DFT results

compound & space group & method & result \\
\hline
AlB2-type TaB2 & P6/mmm & DFT (r2SCAN) & unit cell volume (3 atoms) 27.42 Å³ \\
Cd$_{3}$SeSnTe$_{3}$ & No. 160 & N12 & unit cell volume (hexagonal axes) 812.1 Å³; number of atoms in the cell 24; volume per atom 33.84 Å³ \\
AsCa$_{2}$I & No. 166 & DFT-PBEsol & unit cell volume (hexagonal axes, Z = 3) 358.7 Å³; volume per atom 29.89 Å³ \\
In$_{4}$PSb$_{3}$ & No. 215 & PET-MAD-S 1.6 (machine-learned potential) & unit cell volume (8 atoms) 259.6 Å³ \\
Bi2RuAlO6 & P4/mmm & PBEsol+U & unit cell volume (Z = 1) 113.4 Å³ \\
strontium orthostannate (Sr$_{2}$SnO$_{4}$) & No. 138 & PET-OMAD-S (machine-learned potential) & unit cell volume 413.7 Å³; number of formula units Z 4; volume per atom 14.78 Å³ \\
GdVO4 & I41/amd & rVV10 & unit cell volume 338.2 Å³; number of atoms in the cell 24; volume per atom 14.09 Å³ \\
Na2ZnSnSTe3 & Cm & DFT-PBEsol & unit cell volume (16 atoms) 515.2 Å³; volume per atom 32.20 Å³ \\